DFT results

cobalt-scandium-germanium glass (74 at.% Co, 13 at.% Sc and 13 at.% Ge) was studied in r2SCAN (remark: a learned potential made the glass), where its vibrational entropy at room temperature equals 3.76 k_B per atom and its zero point energy E_ZP equals 34.3 meV atom⁻¹.
Within PBEsol+DMFT, HfTiCo2B6 in C2/m (2 + 2 superlattice) is found to have an electronic specific-heat coefficient γ of 4.79 mJ/(mol K²).
Mo₃FeCa₂O₁₂ in I4₁/a (element: Fe) was studied in a learned potential, harmonic, at constant volume, on a structure that the potential relaxed and DFT didn't, where its harmonic heat capacity at 298 K by a learned potential equals 337 J/(mol K).
Sn₂MnTa₆ in P-62m was studied in r2SCAN, where its hull distance equals 119 meV atom⁻¹, its cohesive energy (E_coh) equals 6.36 eV atom⁻¹, its total density of states (TDOS) at E_F equals 0.57 per eV per atom, its Sommerfeld parameter γ from the bare DOS at E_F equals 12.06 mJ/(mol K²), its density equals 14.1 g/cm^3 and its ΔE_f with SOC equals 0.012 eV atom⁻¹.